Computed values

monoclinic SrNiReO₆ (space group C2, no. 5) | hybrid DFT (HSE06) | computed direct band gap 2.79 eV | computed fundamental gap including spin–orbit effects 2.61 eV
cubic BaSrAgSb (space group F-43m, no. 216) | hybrid DFT (HSE06) | computed direct band gap 0.87 eV | computed fundamental gap including spin–orbit effects 0.38 eV | computed smallest same-k valence-to-conduction gap with SOC 0.80 eV
rhombohedral Bi₃CmO₆ (space group R3, no. 146) | hybrid DFT (HSE06) | computed direct band gap 3.49 eV | computed fundamental gap including spin–orbit effects 2.71 eV
Ca3Ce2TiP6 (space group C2/m) | DFT (r2SCAN) | computed direct band gap 0.74 eV
monoclinic KMnF₄·H₂O (space group C2/c, no. 15) | hybrid DFT (HSE06) | computed direct band gap 3.77 eV
monoclinic Sr₂CdUO₆ (space group P2₁/c, no. 14) | hybrid DFT (HSE06) | computed direct band gap 3.78 eV | computed fundamental gap including spin–orbit effects 3.47 eV | computed smallest same-k valence-to-conduction gap with SOC 3.50 eV
LiScP2O7 (space group P21) | DFT (r2SCAN) | computed direct band gap 5.67 eV
Rb4BeO3 (space group P-1) | hybrid DFT (HSE06) | computed direct band gap 3.14 eV | computed fundamental gap including spin–orbit effects 3.14 eV